Calculated properties

PET-MAD-S 1.6 (machine-learned potential) predicts that B1 InP has a cell volume V (8 atoms) of 165.6 Å³. GGA-PBEsol predicts that MgScGa (Pnma) has a cell volume V of 235.4 Å³ and a number of atoms in the cell of 12.